Calculated properties

DFT-r2SCAN predicts that Rb3H3P2O8 in No. 12 has an electron band mass of 0.48 m0.

rVV10 predicts that germanium tetrafluoride in No. 15 has an electron band mass of 0.71 m0.